First-principles data

At the r²SCAN shifted to the HSE06 gap+SOC level, monoclinic Ba4BiAsI2 (space group P2/m, no. 10) shows a calculated onset above band gap of 0.17 eV, an onset of direct absorption at 10 per μm of 2.06 eV, a direct absorption at 589 nm of 11 per μm and an efficiency of an ideal solar cell 0.5 μm thick by direct absorption of 27.6 %.
At the r²SCAN+rVV10 level, BaCuScTe<sub>2</sub>Se (space group Cmcm, #63) (600 K) shows a lattice thermal conductivity within one 100 nm grain (a) of 1.3 W/(m K), a lattice thermal conductivity within one 100 nm grain (b) of 0.73 W/(m K) and a lattice thermal conductivity within one 100 nm grain (c) of 1.1 W/(m K).
According to r2SCAN, ScNbGe (space group P4/nmm, #129) has a states at the Fermi level per eV per atom of its element (Sc 3d) of 0.66, a states at the Fermi level per eV per atom of its element (Nb 4d) of 0.53, a states at the Fermi level per eV per atom of its element (Ge 4s) of 0.007 and a states at the Fermi level per eV per atom of its element (Ge 4p) of 0.079.
At the DD-r²SCANH with spin-orbit coupling level, Sc2GeS4 (space group Pnma) shows a calculated band gap of 2.01 eV.
According to r2SCAN, IrSnAs (space group P2<sub>1</sub>/c, #14) has a unscreened plasma energy of free electrons of 3.36 eV, a least unscreened plasma energy over polarisations of 2.56 eV, a lowest plasmon of 18.27 eV, a sunlight absorbed by an opaque piece of 50 %, a daylight through a 10 nm film of 37 % and a width of hyperbolic range of 0.00 eV.
At the r²SCAN+rVV10 level, GaAl<sub>2</sub>Si<sub>2</sub>As<sub>3</sub> (space group P6<sub>3</sub>mc, #186) shows a calculated least direct gap of 1.55 eV.
At the r2SCAN level, BaAgGa<sub>2</sub>Si (space group Imm2, #44) shows a mean Bader basin volume (Ba) of 25.4 Å³, a mean Bader basin volume (Ag) of 22.0 Å³, a mean Bader basin volume (Ga) of 20.0 Å³ and a mean Bader basin volume (Si) of 22.8 Å³.
According to r²SCAN+rVV10, La<sub>4</sub>PNTe<sub>2</sub> (space group P2/m, #10) has a states at the Fermi level per eV per atom of its element (La 5d) of 0.66, a states at the Fermi level per eV per atom of its element (La 4f) of 0.081, a states at the Fermi level per eV per atom of its element (P 3p) of 0.064, a states at the Fermi level per eV per atom of its element (N 2p) of 0.042, a states at the Fermi level per eV per atom of its element (Te 5s) of 0.002 and a states at the Fermi level per eV per atom of its element (Te 5p) of 0.085.
At the HSE06 level, Nb2Co2Al (space group Immm) (remark: doubtful: the reference from which the result counts may be unsound) shows a formation energy of -0.02 eV/atom.
According to r²SCAN+SOC, free carriers (electrons) in YRh<sub>3</sub>Si<sub>2</sub> (space group P6/mmm, #191) (remark: The undoped crystal's own electrons and holes change the coefficient by 10 μV/K or more up to 10²¹ per cm³ at 300 K, up to 10²¹ at 600 K and up to 10²¹ at 900 K, and the second set's often at heavier doping and lower temperature too. Those values hang on the overlap, and on giving electrons and holes the same relaxation time. HSE06 gives these bands no gap) has a Seebeck coefficient at 300 K (doping 1e+18 per cm³) of -3 μV/K, a Seebeck coefficient at 300 K (doping 1e+19 per cm³) of -3 μV/K, a Seebeck coefficient at 300 K (doping 1e+20 per cm³) of -4 μV/K and a Seebeck coefficient at 300 K (doping 1e+21 per cm³) of -5 μV/K.
At the PBEsol level, beta1-Cu<sub>3</sub>Al (space group Fm-3m, #225) (uniaxial strain ε = -0.5% along [111]) shows a density of states within about 0.2 eV of the Fermi level of 0.266 states/eV per atom, a mean Fermi velocity of 11.80 10⁵ m/s, an energy relative to the unstrained cell of 0.275 meV/atom and a uniaxial stress, positive in tension of -1.425 GPa.
According to HSE06, a neutral Cu interstitial in Ba<sub>2</sub>CuAuO<sub>4</sub> (space group P4/mmm, #123) (cell size N<sub>atoms</sub> = 32) has a density of states within about 0.4 eV of the Fermi level of 0.201 states/eV per atom, a spin polarisation near the Fermi level of 17.71 % and a largest spin moment on one atom of 0.666 μB.
At the PBEsol level, the (1 1 0) surface plane of NbAu<sub>4</sub> (space group I4/m, #87) (13.5 Å thick film) shows a density of states within about 0.2 eV of the Fermi level of 0.604 states/eV per atom.
According to r²SCAN with HSE06 band edges, interstitial H in SrCuSeF (space group P4/nmm) has an emission width at 300 K (hole capture at charge -1) of 0.46 eV.
According to SevenNet-0 (machine-learned potential), MgY<sub>2</sub>GeO<sub>6</sub> (space group R-3, #148) has a formation energy of -2.85 eV/atom.
At the r²SCAN+rVV10 level, PbMgSn2Cl8 (space group P2/m) shows an electron density of states mass of 2.6 m_e, an effective density of conduction states at 300 K of 1e+20 per cm³, a distance to the next conduction band of 0.07 eV, a hole mass of 1.0 m_e, a hole density of states mass of 1.4 m_e and an effective density of valence states at 300 K of 4.1e+19 per cm³.
At the r²SCAN+rVV10 shifted to the HSE06 gap level, SrGa<sub>2</sub>Br<sub>6</sub> (space group R3, #146) shows a refractive index at long wavelengths of 1.88, an electronic permittivity of 3.52, a refractive index at 589 nm of 1.93, a birefringence at long wavelengths of 0.022, a birefringence at 589 nm of 0.010 and a Abbe number of 23.
According to r²SCAN+rVV10, Y<sub>5</sub>AsTe<sub>5</sub> (space group C2/m, #12) has an absorption of a small sphere in water (400 to 700 nm) of 6.9 μm²/μm³ and an absorption of a small sphere in water (700 to 1350 nm) of 14 μm²/μm³.
At the r2SCAN level, Na5YMo4O16 (space group I41/a) shows a bulk modulus of 56 GPa.
At the HSE06 level, Na2BaP2 (space group I4/mmm) shows a calculated smallest direct gap of 0.998 eV.
At the PBEsol level, Sr<sub>2</sub>AsI (space group R-3m, #166) shows an elastic Debye temperature of 202.7 K.
At the rSCAN level, PbGeSi<sub>4</sub>N<sub>8</sub> (space group I-4, #82) shows a calculated smallest direct gap of 2.346 eV.
According to r2SCAN, the (0 0 1) surface plane of Sr<sub>2</sub>ZnAl<sub>3</sub> (space group Cm, #8) has a surface energy of 0.56 J/m2.
As measured, TiO2 (phase not stated) has a thermal conductivity of 7.11 W/(m K) (in the basal plane, 340 K) and a thermal conductivity of 13 W/(m K) (along c, 273 K). At the r2SCAN level, brookite (titania) (300 K) shows a lattice thermal conductivity (a) of 5.3 W/(m K), a lattice thermal conductivity (b) of 5.2 W/(m K) and a lattice thermal conductivity (c) of 6.0 W/(m K).
At the r2SCAN level, Zr<sub>2</sub>Al<sub>3</sub> (space group Fdd2, #43) shows a resistivity at 300 K of 36.0 μΩ cm.
At the PET-OMAD-S+D3(BJ) (machine-learned potential) level, MgHgPb<sub>2</sub>As<sub>3</sub>P (space group P1, #1) (constrained to the MgHgSn<sub>2</sub>As<sub>3</sub>P lattice) shows a lowest optical phonon at the zone centre (negative if imaginary) of 24.84 cm⁻¹.
According to r²SCAN+U, Sr<sub>6</sub>Ca<sub>2</sub>Co<sub>3</sub>Fe<sub>5</sub>O<sub>24</sub> (space group P2, #3) has a states at the Fermi level per eV per atom of its element (Sr 4d) of 0.002, a states at the Fermi level per eV per atom of its element (Ca 3d) of 0.002, a states at the Fermi level per eV per atom of its element (Co 3d) of 0.093, a states at the Fermi level per eV per atom of its element (Fe 3d) of 0.11 and a states at the Fermi level per eV per atom of its element (O 2p) of 0.11.
According to r2SCAN, SrAg<sub>2</sub>S<sub>2</sub> (space group P-3m1, #164) has a hole mass (harmonic mean over directions) of 0.439 m_e.
At the r2SCAN level, Mo5SiP2 (space group Immm) shows an interband ε2 (0.5 eV) of 82, an interband ε2 (0.75 eV) of 59, an interband ε2 (1 eV) of 42, an interband ε2 (1.25 eV) of 28, an interband ε2 (1.5 eV) of 24 and an interband ε2 (2 eV) of 22.
According to r2SCAN, Ca4SiP4 (space group P-43n) has a formation energy of -1.23 eV/atom.
According to r²SCAN+U+rVV10 shifted to the HSE06 gap, Mg2CrI6 (space group C2/m) has a calculated onset above band gap of 0.11 eV, an onset of direct absorption at 10 per μm of 4.12 eV, a direct absorption at 589 nm of 0.00 per μm and an efficiency of an ideal solar cell 0.5 μm thick by direct absorption of 8.5 %.
According to HSE06, a vanadium atom occupying an Al site in amorphous aluminum-oxygen (40 at.% Al and 60 at.% O) (averaged over sites) (remark: this method missed its lab check; a learned potential made the glass) has a vertical level above valence band (charge -1 to 0) of 3.21 eV and a vertical level below conduction band (charge -1 to 0) of 2.25 eV.